First-principles data

When dolomite-type SrMgC2O6 ((0001) plane strained biaxially by -1%) is calculated with PBEsol, the lowest optical phonon at the zone centre (negative if imaginary) is 93.64 cm⁻¹, the mean electronic relative permittivity is 2.773, the long-wavelength refractive index (mean over directions) is 1.665 and the birefringence (extraordinary less ordinary index) is -0.176.

We ran r2SCAN on Pt4Ni5(100) surface (I4/mmm) (11.7 Å thick layer) and found that its magnetic moment is 0.61 μB per atom.

We ran r2SCAN + spin-orbit coupling on electrons in the conduction band of AgAsS (Pnma) (remark: The undoped crystal's own electrons and holes change the coefficient by 10 μV/K or more up to 10¹⁹ per cm³ at 300 K, up to 10¹⁹ at 600 K and up to 10²⁰ at 900 K, and the second set's often at heavier doping and lower temperature too. Those values hang on the gap, and on giving electrons and holes the same relaxation time. r2SCAN usually makes a gap too narrow. HSE06 gives these bands a gap of 0.60 eV) and found that its highest power factor over relaxation time (with a coefficient of at least 100 microvolt per K, 300 K) is 11 ×10¹⁰ W/(m K² s).

We ran HSE06 on HfPdRuGa (F-43m) and found that its calculated band gap is 0.00 eV.